crystal & symmetry & theory & result \\
\hline
hexagonal tin tungsten oxide Sn5W8O22 & P6_3/m & r²SCAN & conventional cell volume 965.3 Å³; number of formula units Z 2 \\
SrCaIrPtSn4 & Amm2 & HISS+SOC & conventional cell volume (16 atoms) 369.6 Å³; volume per atom 23.10 Å³ \\
cubic intermetallic ThPt2 & Fd-3m & PBEsol & conventional cell volume 462.7 Å³; number of atoms in the cell 24 \\
orthorhombic AlGaNP & Pmm2 & PBE & conventional cell volume 62.15 Å³; number of atoms in the cell 4; volume per atom 15.54 Å³ \\
Ca2Ir3AlSi4 & P-4m2 & r²SCAN & conventional cell volume 169.7 Å³; number of atoms in the cell 10; volume per atom 16.97 Å³ \\
MgSnSb2 & I-42d & MACE-MPA-0 (machine-learned potential) & conventional cell volume 562.5 Å³; number of atoms in the cell 16 \\
BiSb3Se6 & P21/m & r2SCAN+rVV10 & conventional cell volume 568.2 Å³; number of formula units Z 2 \\
orthorhombic iron gallium silicide Fe3Ga2Si4 & Cmcm & r²SCAN & conventional cell volume (Z = 4) 441.4 Å³; volume per atom 12.26 Å³ \\
tetragonal intermetallic Tc8Co & I4/mmm & r²SCAN & conventional cell volume 253.6 Å³; number of formula units Z 2 \\
Li2Nb2Se3O & P3m1 & PBEsol & conventional cell volume 124.3 Å³; number of formula units Z 1 \\
TiSiC2 & R3m & MACE-MPA-0 (machine-learned potential) & conventional cell volume (hexagonal axes) 141.4 Å³; number of atoms in the cell 12 \\
orthorhombic cesium niobium antimonide Cs3Nb9Sb7 & Pmm2 & r2SCAN+rVV10 & conventional cell volume 571.5 Å³; number of formula units Z 1 \\
hexagonal niobium sulfide Nb3S4 & P6_3/m & PBE & conventional cell volume 273.3 Å³; number of atoms in the cell 14 \\
rhombohedral intermetallic Co3Cu3Sn2 & R-3m & PBE & conventional cell volume (hexagonal axes, 24 atoms) 331.0 Å³ \\
tetragonal SnGeS4 & I4_1/a & PET-OMat-S+D3(BJ) (machine-learned potential) & conventional cell volume 566.4 Å³; number of formula units Z 4; volume per atom 23.60 Å³ \\
tetragonal nickel cadmium silicide Ni4CdSi & P4/mmm & r²SCAN & conventional cell volume (Z = 1) 84.00 Å³; volume per atom 14.00 Å³ \\
Ru & - & PBE & conventional cell volume (2 atoms) 27.56 Å³ \\
trigonal rubidium iridium gold carbide Rb4IrAuC4 & P-3m1 & optB88-vdW & conventional cell volume (Z = 1) 260.5 Å³ \\
monoclinic strontium magnesium telluride SrMgTe2 & P2_1/c & r2SCAN+rVV10 & conventional cell volume (Z = 4) 557.1 Å³ \\
orthorhombic intermetallic MoPt2 & Immm & r²SCAN & conventional cell volume (6 atoms) 90.65 Å³ \\
2H-AuAlO2 & P63/mmc & MACE-MPA-0 (machine-learned potential) & conventional cell volume (8 atoms) 92.29 Å³ \\
Ti4PbSiN2 & P2/m & r²SCAN & conventional cell volume (Z = 1) 110.9 Å³ \\
tetragonal SiH8 & I-4m2 & vdW-DF-C09 & conventional cell volume 210.4 Å³; number of formula units Z 2 \\
tetragonal intermetallic Rh5Ni2 & I4/mmm & PET-OMat-S (machine-learned potential) & conventional cell volume (14 atoms) 184.5 Å³ \\